Calculated properties

1. AlGaBaSe₄ (P4/nbm, tetragonal), T/K = 600: r2SCAN+rVV10 frequency ω at which the normalized cumulative κ_L of 100 nm grains reaches 50% 50 cm^-1, frequency ω at which the normalized cumulative κ_L of 100 nm grains reaches 90% 144 cm^-1
2. SnIn₂ZnP₄ (I4̄2m, tetragonal), T/K = 300: DFT-r2SCAN frequency ω at which the normalized cumulative κ_L of 100 nm grains reaches 50% 69 cm^-1, frequency ω at which the normalized cumulative κ_L of 100 nm grains reaches 90% 121 cm^-1
3. CrTeSe₄ (P2/m, monoclinic), T/K = 300: r2SCAN+rVV10 frequency ω at which the normalized cumulative κ_L of 100 nm grains reaches 50% 61 cm^-1, frequency ω at which the normalized cumulative κ_L of 100 nm grains reaches 90% 125 cm^-1
4. K₃GeSe₃ (C2/m, monoclinic), T/K = 300: r2SCAN+rVV10 frequency ω at which the normalized cumulative κ_L of 100 nm grains reaches 50% 34 cm^-1, frequency ω at which the normalized cumulative κ_L of 100 nm grains reaches 90% 121 cm^-1
5. SnCa₂SrSe₄ (P2/m, monoclinic), T/K = 300: r2SCAN+rVV10 frequency ω at which the normalized cumulative κ_L of 100 nm grains reaches 50% 67 cm^-1, frequency ω at which the normalized cumulative κ_L of 100 nm grains reaches 90% 150 cm^-1
6. MoWF₆ (R3̄, rhombohedral), T/K = 600: r2SCAN+U frequency ω at which the normalized cumulative κ_L of 100 nm grains reaches 50% 57 cm^-1, frequency ω at which the normalized cumulative κ_L of 100 nm grains reaches 90% 155 cm^-1
7. MoVSc₂O₆ (R3, rhombohedral), T/K = 600: r2SCAN+U frequency ω at which the normalized cumulative κ_L of 100 nm grains reaches 50% 105 cm^-1, frequency ω at which the normalized cumulative κ_L of 100 nm grains reaches 90% 259 cm^-1
8. GeTe₂ (I4̄2d, tetragonal), T/K = 300: r2SCAN+rVV10 frequency ω at which the normalized cumulative κ_L of 100 nm grains reaches 50% 33 cm^-1, frequency ω at which the normalized cumulative κ_L of 100 nm grains reaches 90% 85 cm^-1
9. CdMgS₂ (I4₁/amd, tetragonal), T/K = 300: DFT-r2SCAN frequency ω at which the normalized cumulative κ_L of 100 nm grains reaches 50% 74 cm^-1, frequency ω at which the normalized cumulative κ_L of 100 nm grains reaches 90% 210 cm^-1
10. Gd2O2Te (I4/mmm), at 600 K: DFT-r2SCAN frequency ω at which the normalized cumulative κ_L of 100 nm grains reaches 50% 107 cm^-1, frequency ω at which the normalized cumulative κ_L of 100 nm grains reaches 90% 421 cm^-1
11. Sc₂MnTeO₈ (Cmmm, orthorhombic), T/K = 300: r2SCAN+U frequency ω at which the normalized cumulative κ_L of 100 nm grains reaches 50% 130 cm^-1, frequency ω at which the normalized cumulative κ_L of 100 nm grains reaches 90% 344 cm^-1
12. CdPb₂O₂Br₂ (C2/m, monoclinic), T/K = 600: r2SCAN+rVV10 frequency ω at which the normalized cumulative κ_L of 100 nm grains reaches 50% 39 cm^-1, frequency ω at which the normalized cumulative κ_L of 100 nm grains reaches 90% 283 cm^-1
13. K2Mn3V2O8(CO3) (P63/m), at 300 K: r2SCAN+U frequency ω at which the normalized cumulative κ_L of 100 nm grains reaches 50% 65 cm^-1, frequency ω at which the normalized cumulative κ_L of 100 nm grains reaches 90% 202 cm^-1
14. Bi2CoRuO8 (Cmmm), at 300 K: r2SCAN+U frequency ω at which the normalized cumulative κ_L of 100 nm grains reaches 50% 89 cm^-1, frequency ω at which the normalized cumulative κ_L of 100 nm grains reaches 90% 194 cm^-1
15. HfLa₂O₅ (C2/c, monoclinic), T/K = 300: DFT-r2SCAN frequency ω at which the normalized cumulative κ_L of 100 nm grains reaches 50% 65 cm^-1, frequency ω at which the normalized cumulative κ_L of 100 nm grains reaches 90% 291 cm^-1
16. Al₃MnMg₂S₈ (R3̄m, rhombohedral), T/K = 600: DFT-r2SCAN frequency ω at which the normalized cumulative κ_L of 100 nm grains reaches 50% 75 cm^-1, frequency ω at which the normalized cumulative κ_L of 100 nm grains reaches 90% 224 cm^-1
17. RhGaMgO₄ (P4₁22, tetragonal), T/K = 600: DFT-r2SCAN frequency ω at which the normalized cumulative κ_L of 100 nm grains reaches 50% 90 cm^-1, frequency ω at which the normalized cumulative κ_L of 100 nm grains reaches 90% 175 cm^-1
18. dolomite-type SrMgC₂O₆, T/K = 300: DFT-r2SCAN frequency ω at which the normalized cumulative κ_L of 100 nm grains reaches 50% 72 cm^-1, frequency ω at which the normalized cumulative κ_L of 100 nm grains reaches 90% 250 cm^-1
19. SrBa₃Si₂ (Pmc2₁, orthorhombic), T/K = 600: DFT-r2SCAN frequency ω at which the normalized cumulative κ_L of 100 nm grains reaches 50% 30 cm^-1, frequency ω at which the normalized cumulative κ_L of 100 nm grains reaches 90% 87 cm^-1
20. HgNd₂O₄ (C2/m, monoclinic), T/K = 600: DFT-r2SCAN frequency ω at which the normalized cumulative κ_L of 100 nm grains reaches 50% 52 cm^-1, frequency ω at which the normalized cumulative κ_L of 100 nm grains reaches 90% 154 cm^-1
21. Na₂CaVO₉P₂ (Pnma, orthorhombic), T/K = 600: r2SCAN+U frequency ω at which the normalized cumulative κ_L of 100 nm grains reaches 50% 72 cm^-1, frequency ω at which the normalized cumulative κ_L of 100 nm grains reaches 90% 257 cm^-1
22. MnO₅Se (C2/c, monoclinic), T/K = 300: r2SCAN+U frequency ω at which the normalized cumulative κ_L of 100 nm grains reaches 50% 93 cm^-1, frequency ω at which the normalized cumulative κ_L of 100 nm grains reaches 90% 396 cm^-1
23. MnMgAsO₆ (P3̄1c, trigonal), T/K = 300: r2SCAN+U frequency ω at which the normalized cumulative κ_L of 100 nm grains reaches 50% 122 cm^-1, frequency ω at which the normalized cumulative κ_L of 100 nm grains reaches 90% 212 cm^-1
24. ZnRuO4 (P2/c), at 600 K: DFT-r2SCAN frequency ω at which the normalized cumulative κ_L of 100 nm grains reaches 50% 89 cm^-1, frequency ω at which the normalized cumulative κ_L of 100 nm grains reaches 90% 299 cm^-1
25. TiNaSi₂O₆ (P1̄, triclinic), T/K = 600: r2SCAN+U frequency ω at which the normalized cumulative κ_L of 100 nm grains reaches 50% 109 cm^-1, frequency ω at which the normalized cumulative κ_L of 100 nm grains reaches 90% 551 cm^-1
26. α-ZrF₄, T/K = 300: DFT-r2SCAN frequency ω at which the normalized cumulative κ_L of 100 nm grains reaches 50% 78 cm^-1, frequency ω at which the normalized cumulative κ_L of 100 nm grains reaches 90% 179 cm^-1
27. MgAlO(PO4) (P21/c), at 600 K: DFT-r2SCAN frequency ω at which the normalized cumulative κ_L of 100 nm grains reaches 50% 86 cm^-1, frequency ω at which the normalized cumulative κ_L of 100 nm grains reaches 90% 304 cm^-1
28. SnAuAgBaSe₄ (C2, monoclinic), T/K = 300: r2SCAN+rVV10 frequency ω at which the normalized cumulative κ_L of 100 nm grains reaches 50% 26 cm^-1, frequency ω at which the normalized cumulative κ_L of 100 nm grains reaches 90% 68 cm^-1
29. Sc₆SeO₁₂ (R3̄, rhombohedral), T/K = 300: DFT-r2SCAN frequency ω at which the normalized cumulative κ_L of 100 nm grains reaches 50% 109 cm^-1, frequency ω at which the normalized cumulative κ_L of 100 nm grains reaches 90% 300 cm^-1
30. AuBaSeF (Cmme, orthorhombic), T/K = 300: DFT-r2SCAN frequency ω at which the normalized cumulative κ_L of 100 nm grains reaches 50% 46 cm^-1, frequency ω at which the normalized cumulative κ_L of 100 nm grains reaches 90% 187 cm^-1
31. Sr2PN3 (Cmce), at 300 K: DFT-r2SCAN frequency ω at which the normalized cumulative κ_L of 100 nm grains reaches 50% 79 cm^-1, frequency ω at which the normalized cumulative κ_L of 100 nm grains reaches 90% 378 cm^-1
32. cristobalite-type BAsO₄, T/K = 600: DFT-r2SCAN frequency ω at which the normalized cumulative κ_L of 100 nm grains reaches 50% 116 cm^-1, frequency ω at which the normalized cumulative κ_L of 100 nm grains reaches 90% 225 cm^-1